- tetragonal SmSbTe (space group No. 129), (101) slab, outermost layer Te, subsurface Sb: r2SCAN+rVV10 surface energy 0.84 J/m²
- LiCuI2 (space group I-42d), (111) surface: r2SCAN+rVV10 surface energy 0.28 J/m²
- tetragonal Sc2RuBi (space group No. 123), (110) slab, d_slab = 6.9 Å: MACE-MPA-0 (machine-learned potential) surface energy 1.02 J/m²
- hexagonal DyMgIn (space group No. 189), (11-20) slab: r2SCAN meta-GGA surface energy 1.15 J/m²